Simulation summary

| Compound | Symmetry | Theory | G0W0 quasiparticle lifetime of electrons 2 eV above the Fermi level [fs] | Inelastic mean free path (IMFP) of 2 eV electrons from G₀W₀ [nm] | Inelastic mean free path (IMFP) of 5 eV electrons from G₀W₀ [nm] | hot-hole lifetime at 2 eV (G0W0) [fs] | Inelastic scattering length of holes at 2 eV in the G0W0 approximation [nm] |
|---|---|---|---|---|---|---|---|
| WZnAl2 | I4/mmm | G0W0@r2SCAN | 18.03 | 7.5 | 2.0 | 14.3 | 5.4 |